DFT results

Compound	Space group	Theory	Main component Vzz of the EFG tensor at Cs [×10²¹ V/m²]	(Vxx − Vyy)/Vzz at the Cs site	Magnitude of the Cs quadrupole coupling constant [MHz]	Highest NQR transition frequency for Cs [MHz]	Main component Vzz of the EFG tensor at V [×10²¹ V/m²]	(Vxx − Vyy)/Vzz at the V site
VAu2Cs2Te4	C222	r²SCAN+rVV10	-4.20	0.34	0.348	0.074	1.62	0.18